Computed values

Formula & System & Theory & Mean energy to give off all its N2 [eV per molecule] & Mass that it can give off as N2 [%] \\
\hline
MAX-phase Ti2GaN & species: N2 & DFT-r2SCAN & 7.85 & 7.8 \\